DFT results

## TbSnGe (Cmcm)
DFT-r2SCAN results
root-mean-square Fermi velocity: 0.78 ×10⁶ m/s
logarithmic average phonon frequency ω_log: 12 meV
λ-weighted rms phonon frequency √⟨ω²⟩: 14 meV
EPC constant λ × second moment of the phonon energy ⟨ω²⟩: 94 meV²
median phonon energy weighted by α²F(ω)/ω: 13 meV
highest phonon energy ħω_max: 25 meV

## hexagonal YZn5 (P6/mmm)
DFT-r2SCAN results
root-mean-square Fermi velocity: 0.80 ×10⁶ m/s
logarithmic average phonon frequency ω_log: 12 meV
λ-weighted rms phonon frequency √⟨ω²⟩: 15 meV
EPC constant λ × second moment of the phonon energy ⟨ω²⟩: 85 meV²
median phonon energy weighted by α²F(ω)/ω: 12 meV
highest phonon energy ħω_max: 34 meV